According to r²SCAN+rVV10, NbS4I [C2/c] has an energy above hull of 16 meV/atom, a cohesive energy of 4.06 eV/atom, a states at Fermi level of 0.07 per eV per atom, an unenhanced Sommerfeld coefficient of 1.02 mJ/(mol K²), a density of 3.73 g/cm³ and a formation energy with spin-orbit coupling of -0.642 eV/atom.

At the PBEsol+DMFT level, In2 Ni1 [Fm-3m] ((001) in-plane biaxial strain of -1%) shows an electronic heat capacity coefficient γ of 3.438 mJ/(mol K²).

According to DFT (r2SCAN), ErPt3 [Pm-3m] has an isochoric heat capacity (50 K) of 44.0 J/(mol K), an isochoric heat capacity (100 K) of 78.8 J/(mol K), an isochoric heat capacity (200 K) of 94.0 J/(mol K), an isochoric heat capacity (298 K) of 97.2 J/(mol K), an isochoric heat capacity (600 K) of 99.2 J/(mol K) and an isochoric heat capacity (1000 K) of 99.6 J/(mol K).

According to r²SCAN+rVV10, Si-Ca-O-N glass (cation ratio Si:Ca = 56:44, N/(N+O) = 0.18) (remark: a learned potential made the glass) has a vibrational entropy at 300 K of 1.96 k_B per atom and a zero-point energy of 88.3 meV/atom.